Simulation summary

Formula  Space group  Theory  Remark  Result
Mn6AlGa2B6  C2/m  SevenNet-l3i5 (machine-learned potential)  -  unit-cell volume (Z = 2) 277.5 Å³; volume per atom 9.250 Å³
Ag$_{3}$CuSi$_{2}$Se$_{6}$  #1  PBEsol  -  volume of the conventional unit cell (Z = 1) 275.3 Å³; volume per atom 22.94 Å³
WSi$_{7}$C$_{8}$  #156  PBEsol  -  volume of the conventional unit cell (Z = 1) 170.8 Å³
FeSeO$_{4}$  #63  r2SCAN+rVV10  not the ground state  cell volume V 271.6 Å³; number of atoms in the cell 24
Li2AuTl  F-43m  PBEsol  -  unit cell volume (Z = 4) 278.8 Å³
Y$_{4}$In$_{3}$BN$_{8}$  #156  PBEsol  -  unit cell volume 250.7 Å³; number of atoms in the cell 16; volume per atom 15.67 Å³
SnPdF$_{8}$  #5  r2SCAN  -  unit cell volume 256.0 Å³; number of formula units Z 2
Ge$_{2}$Sb$_{2}$S$_{5}$  #8  PBE  -  conventional cell volume 449.7 Å³; number of formula units Z 2
NiFeCe$_{2}$N  #123  PBEsol  -  unit-cell volume 83.62 Å³; number of formula units Z 1
C$_{15}$H$_{13}$KN$_{2}$OS$_{2}$  #2  r2SCAN+rVV10  -  volume of the unit cell (68 atoms) 735.8 Å³; volume per atom 10.82 Å³
YScO3  Ibca  PBE0  -  unit-cell volume (Z = 16) 1066 Å³
BiCaO$_{2}$Cl  #11  HSE06  -  unit cell volume 199.7 Å³; number of formula units Z 2
Zr$_{2}$Ge$_{3}$Te  #63  r2SCAN  -  unit-cell volume 506.6 Å³; number of formula units Z 4
Sn$_{8}$RuMn$_{3}$  #89  r2SCAN  -  cell volume V (Z = 1) 246.1 Å³
Cs3WH8  I-42m  r2SCAN  -  conventional cell volume (Z = 2) 421.4 Å³
Hg$_{2}$AgBSe$_{4}$  #82  PBEsol  -  volume of the conventional unit cell (16 atoms) 375.7 Å³
ThGeO$_{4}$  #88  r2SCAN  -  unit cell volume (24 atoms) 307.4 Å³; volume per atom 12.81 Å³
CuZr2  C2/m  SevenNet-l3i5 (machine-learned potential)  doubtful: it relaxed to a cell whose proportions differ from the given one's by over 8%  unit cell volume (12 atoms) 237.0 Å³; volume per atom 19.75 Å³
rock-salt GeS  Fm-3m  rev-vdW-DF2  -  volume of the unit cell 158.4 Å³; number of atoms in the cell 8
ScCuAsCl  #160  PBE+D3(BJ)  -  unit-cell volume (hexagonal axes) 265.6 Å³; number of atoms in the cell 12
W$_{2}$Ta$_{2}$O$_{11}$  #166  r2SCAN+rVV10  -  unit cell volume (hexagonal axes) 690.3 Å³; number of atoms in the cell 45; volume per atom 15.34 Å³
SbAsO$_{4}$  #14  r2SCAN  -  unit-cell volume (24 atoms) 334.8 Å³
Al$_{2}$V$_{8}$C$_{3}$N$_{3}$  #156  PET-OMat-S (machine-learned potential)  -  unit cell volume (Z = 1) 166.7 Å³
ZB GaAs  -  MS2  -  volume of the conventional unit cell (Z = 4) 183.9 Å³; volume per atom 22.99 Å³